Crystal; Symmetry; Theory; Result
half-Heusler ZrCoAs; -; DFT (r2SCAN); "nearest neighbours (Co–As) 2.51 Å; nearest neighbours (Zr–Co) 2.51 Å"
Li₄PaNp₃S₈; R3̄m; DFT (r2SCAN); "nearest neighbours (Li–S) 2.73 Å; nearest neighbours (Pa–S) 2.76 Å; nearest neighbours (Np–S) 2.79 Å"
Ba₂SrGe₆; Immm; DFT (r2SCAN); "nearest neighbours (Ge–Ge) 2.42 Å; nearest neighbours (Sr–Ge) 3.32 Å; nearest neighbours (Ba–Ge) 3.37 Å"
BiRhO₃; Cmcm; DFT (r2SCAN); "nearest neighbours (Rh–O) 2.04 Å; nearest neighbours (Bi–O) 2.27 Å"